Simulation summary

1. W$_4$AlS$_8$ (F$\bar{4}$3m): r²SCAN magnetic moment 1.00 μB per formula unit
2. Hf$_9$Si$_8$N$_{16}$ (P$\bar{6}$2m): r²SCAN magnetic moment 0.00 μB per formula unit
3. Au$_4$Pd (R$\bar{3}$m): r²SCAN magnetic moment 0.00 μB per formula unit
4. stibivanite (VSb$_2$O$_5$) (C2/c): r²SCAN magnetic moment 0.00 μB per formula unit
5. Cu$_4$Sr$_3$Ge$_4$ (Immm): r²SCAN magnetic moment 0.00 μB per formula unit
6. GaSCl (I4$_1$md): PBE magnetic moment 0.00 μB per formula unit
7. Ti$_3$InTe$_6$ (P2$_1$/m): r2SCAN+rVV10 magnetic moment 0.00 μB per formula unit
8. CoVP (F$\bar{4}$3m): r²SCAN magnetic moment 1.00 μB per formula unit
9. Al$_2$CaSiO$_6$ (P2$_1$/c): r²SCAN magnetic moment 0.00 μB per formula unit
10. Ba2TiRuO6 (Fm-3m): PBE+rVV10L magnetic moment 2.01 μB per formula unit
11. Zr$_2$VO$_9$P (Aem2): r²SCAN magnetic moment 0.00 μB per formula unit
12. Co$_7$Zr$_4$Si$_6$ (Im$\bar{3}$m): r²SCAN magnetic moment 0.87 μB per formula unit
13. Ag$_2$Pd (I4/mmm): r²SCAN magnetic moment 0.00 μB per formula unit
14. Al$_2$RhFe (P4/mmm): r²SCAN magnetic moment 0.00 μB per formula unit
15. Ni$_3$CoO$_6$ (Pm): r²SCAN (remark: another spin order may be lower) magnetic moment 3.0 μB per formula unit
16. CuSnCl6 (R-3): rev-vdW-DF2+SOC (remark: another spin order may be lower) magnetic moment 1.00 μB per formula unit
17. ZnCo2Ge (Fm-3m): PBE magnetic moment 0.14 μB per formula unit
18. AuAgEu$_2$Sb$_2$ (P$\bar{6}$m2): r²SCAN magnetic moment 13.99 μB per formula unit
19. GaSc$_3$O$_4$ (P4/mmm): r²SCAN magnetic moment 0.00 μB per formula unit
20. Ru$_{21}$Ba (P$\bar{6}$2m): r²SCAN magnetic moment 0.00 μB per formula unit
21. ZnFeRuTa (Imm2): PBEsol (remark: another spin order may be lower) magnetic moment 0.70 μB per formula unit
22. WSb$_{14}$O$_{24}$ (P1): HSEsol magnetic moment 0.00 μB per formula unit
23. Sc2MgAl (Cmcm): r²SCAN magnetic moment 0.00 μB per formula unit
24. PtPbSe$_3$ (P2$_1$/m): r2SCAN+rVV10 magnetic moment 0.00 μB per formula unit
25. InLiRb$_2$I$_6$ (Fm$\bar{3}$m): r2SCAN+rVV10 magnetic moment 0.00 μB per formula unit
26. TlMg$_6$AlSn$_8$B$_{16}$O$_{48}$ (R$\bar{3}$): r²SCAN magnetic moment 0.00 μB per formula unit
27. CoFe$_2$Ir$_6$Zr$_3$ (C2/m): HSE06 (remark: doubtful: the cell isn't fully relaxed; another spin order may be lower) magnetic moment 10.31 μB per formula unit
28. SnAu$_2$MgO$_4$ (P2/m): HSE06 magnetic moment 0.00 μB per formula unit
29. Y3InH4 (P4/mmm): r²SCAN magnetic moment 0.00 μB per formula unit
30. Pd$_4$Pt$_3$Fe$_4$Mn (Pmmm): HSE06 (remark: not the ground state) magnetic moment 20.65 μB per formula unit
31. VSi$_6$C$_6$HS$_2$ (P3m1): r²SCAN (remark: the magnetic order is undecided) magnetic moment 0.63 μB per formula unit
32. K$_2$SbF$_5$ (Cmcm): r2SCAN+rVV10 magnetic moment 0.00 μB per formula unit